| Formula | Space group | Theory | Result |
|---|---|---|---|
| YCeO2S | P3m1 | r²SCAN | magnetic polarization J 0.13 T |
| NiPd14Ag | Amm2 | r²SCAN | magnetic polarization J 0.30 T; degree of spin polarisation at the Fermi energy -69 % |